DFT results

## orthorhombic V6GaC4 [Cmcm]
phonons alone in PBEsol, at 300 K results
electron mean free path at room temperature: 4.2 nm